DFT results

Within Boltzmann equation in the hybrid HSE06, trigonal Ni2BaF6 in No. 162 (temperature: 300) is found to have a mode-averaged relative phonon linewidth ⟨Γ/ω⟩ (HSE06 + BTE, 300 K) of 2.77 % and a relative coherence contribution to the lattice thermal conductivity at 300 K (BTE, HSE06) of 7.30 %.